{"compound": "Ga4As3P", "space_group": "P-43m", "system": "As on Ga's site", "method": "DFT-HSE06", "remark": "further charges may be stable", "(2+/1+) thermodynamic transition level above the valence band edge [eV]": 0.60, "(2+/1+) thermodynamic transition level below the conduction band edge [eV]": 1.07, "(1+/0) thermodynamic transition level above the valence band edge [eV]": 0.94, "donor ionization energy (1+/0) [eV]": 0.73}
{"compound": "monoclinic AgCeO12P4", "space_group": "P21/c, no. 14", "method": "r2SCAN+U", "ΔH_f [eV atom⁻¹]": -2.55}
{"compound": "a-(Al2O3)0.562(SiO2)0.438", "method": "r2SCAN+rVV10", "remark": "a learned potential made the glass", "density [g cm⁻³]": 2.944, "Young's modulus E [GPa]": 129.259, "mean cation coordination number": 4.429, "average bond distance [angstrom]": 1.766, "formation energy [eV atom⁻¹]": -3.111}
{"compound": "a-(ZnO)0.684(GeO2)0.263(Ga2O3)0.053", "method": "r2SCAN+rVV10", "remark": "a learned potential made the glass", "density [g cm⁻³]": 5.14}
{"compound": "monoclinic Cl8Li2Pb3", "space_group": "C2/m, no. 12", "method": "r2SCAN shifted to the HSE06 gap + SOC", "refractive index at 589 nm for light polarized almost perpendicular to the bc plane": 1.97, "RI at 589 nm (along b)": 2.04, "n(589 nm) at 5° from c": 2.05}
{"compound": "orthorhombic ClErS", "space_group": "Pmmn, no. 59", "system": "at 300 K", "method": "r2SCAN+rVV10", "wavenumber below which vibrational modes carry 50% of the heat current [cm^-1]": 47, "wavenumber below which vibrational modes carry 90% of the heat current [cm^-1]": 123}
{"compound": "tetragonal AsGa4NP2", "space_group": "I-42m, no. 121", "system": "+5.4% shear strain between [110] and [001]", "method": "DFT-PBEsol", "calculated min. direct gap [eV]": 0.514}
{"compound": "monoclinic BrF2HgNa", "space_group": "P21/m, no. 11", "method": "r2SCAN + SOC", "valence-band spin splitting [meV]": 0.00, "linear spin-splitting coefficient for holes [eV Å]": 0.00, "CB spin splitting [meV]": 0.00, "conduction-band spin-splitting coefficient α [eV Å]": 0.00}
{"compound": "HfW2O8", "space_group": "P-3m1", "method": "HSE06+D3(BJ)", "calculated min. direct gap [eV]": 5.159}
{"compound": "K2CoCl2F2", "space_group": "C2/m", "method": "r2SCAN+U", "calculated band gap E_g [eV]": 3.62}
{"compound": "monoclinic Cl2HgO2Pb2", "space_group": "C2/m, no. 12", "system": "conduction-band electrons", "method": "HSE06 + SOC", "(PF/τ)_max (300 K, abs(S) ≥ 100 μV/K) [×10¹⁰ W/(m K² s)]": 3.6}
{"compound": "a-Sb59Te23Se18 (at.%)", "method": "r2SCAN+rVV10", "remark": "a learned potential made the glass; this method failed its lab check; its conductivities tend to be low", "Allen–Feldman thermal conductivity κ_AF at T = 100 K [W/m·K]": 0.153, "Allen–Feldman thermal conductivity κ_AF at T = 150 K [W/m·K]": 0.159, "Allen–Feldman thermal conductivity κ_AF at T = 200 K [W/m·K]": 0.162, "Allen–Feldman thermal conductivity κ_AF at T = 250 K [W/m·K]": 0.163, "Allen–Feldman thermal conductivity κ_AF at T = 400 K [W/m·K]": 0.164, "Allen–Feldman thermal conductivity κ_AF at T = 500 K [W/m·K]": 0.165}
{"compound": "C3H6N6O5", "space_group": "P21/c", "system": "at 3 GPa", "method": "optB88-vdW", "calculated min. direct gap [eV]": 1.905}
{"compound": "a-(HfO2)0.57(MgO)0.43", "method": "r2SCAN+rVV10", "remark": "a learned potential made the glass", "density [g cm⁻³]": 7.46}
{"compound": "KCN", "space_group": "Pmmn", "system": "(001) surface, 10.5 Å film", "method": "N12-SX", "remark": "doubtful: it includes the strain energy of another functional's geometry", "surface energy [J/m^2]": 0.30}
{"compound": "rhombohedral CdGaSbSe", "space_group": "R3m, no. 160", "method": "r2SCAN+rVV10", "splitting of the top two valence bands [eV]": 0.00}